{"formula": "La3GaO6", "sg": "Cmc21, No. 36", "xc": "r2SCAN", "cell volume [Å³]": 632.4, "number of atoms in the cell": 40, "volume per atom [Å³]": 15.81}